compound, space group, system, functional, result
AgBiIn4S8, No. 160, -, r2SCAN, largest shear thickness coupling k2 0.6 %; largest clamped film e31f 0.15 C/m²; largest harvesting figure 0.18 GPa
K2CdCl2Br2, No. 139, in the unit cell of Rb2CdCl2Br2, HSE06, lowest optical phonon at the zone centre (negative if imaginary) 24.36 cm⁻¹
Mn2N, No. 194, "(0001) biaxial strain, ε_∥ = +3.6%, ε_⊥ = 0", PBEsol, lowest optical phonon at the zone centre (negative if imaginary) 157.4 cm⁻¹
NiPS3, No. 148, T = 600 K, r²SCAN+rVV10, lattice thermal conductivity within one 100 nm grain (a) 4.4 W/(m K); lattice thermal conductivity within one 100 nm grain (b) 4.4 W/(m K); lattice thermal conductivity within one 100 nm grain (c) 0.60 W/(m K)